Computed values

Sb4Sc5Se [R-3m]; r2SCAN+rVV10; field gradient Vzz at Sb: -0.70 10²¹ V/m²; asymmetry η of the gradient at Sb: 0.00; frequency of ¹²¹Sb's highest NQR line: 2.80 MHz